{"compound": "monoclinic Fe2PS3", "space_group": "#6", "method": "r2SCAN meta-GGA", "resistivity times mean free path along worst axis [×10⁻¹⁶ Ω m²]": 216}
{"compound": "hexagonal YRh6As4", "space_group": "#187", "method": "r2SCAN meta-GGA", "resistivity times mean free path along worst axis [×10⁻¹⁶ Ω m²]": 23.0}
{"compound": "monoclinic V3(P2S6)2", "space_group": "#5", "method": "r²SCAN+rVV10", "resistivity times mean free path along worst axis [×10⁻¹⁶ Ω m²]": 415, "spin polarisation of current [%]": 56}
{"compound": "rhombohedral SrMgPdZn", "space_group": "#160", "method": "r2SCAN meta-GGA", "resistivity times mean free path along worst axis [×10⁻¹⁶ Ω m²]": 23.6}
{"compound": "orthorhombic La2Au2Si3", "space_group": "#63", "method": "r2SCAN meta-GGA", "resistivity times mean free path along worst axis [×10⁻¹⁶ Ω m²]": 75.4}
{"compound": "monoclinic Sc2FeSnSi", "space_group": "#12", "method": "r2SCAN meta-GGA", "resistivity times mean free path along worst axis [×10⁻¹⁶ Ω m²]": 51.5}
{"compound": "orthorhombic Hf4PtGa3", "space_group": "#25", "method": "r2SCAN meta-GGA", "resistivity times mean free path along worst axis [×10⁻¹⁶ Ω m²]": 47.2}
{"compound": "tetragonal La4PtZn3", "space_group": "#123", "method": "r2SCAN meta-GGA", "resistivity times mean free path along worst axis [×10⁻¹⁶ Ω m²]": 26.2}
{"compound": "hexagonal La3RhCu2In3", "space_group": "#189", "method": "r2SCAN meta-GGA", "resistivity times mean free path along worst axis [×10⁻¹⁶ Ω m²]": 18.2}
{"compound": "tetragonal VFe6Rh", "space_group": "#123", "method": "r2SCAN meta-GGA", "resistivity times mean free path along worst axis [×10⁻¹⁶ Ω m²]": 13.6, "spin polarisation of current [%]": 24}
{"compound": "monoclinic Nb8C2N", "space_group": "#12", "method": "r2SCAN meta-GGA", "resistivity times mean free path along worst axis [×10⁻¹⁶ Ω m²]": 17.1}
{"compound": "hexagonal Sc2Fe3Cu", "space_group": "#194", "method": "r2SCAN meta-GGA", "resistivity times mean free path along worst axis [×10⁻¹⁶ Ω m²]": 18.4, "spin polarisation of current [%]": 45}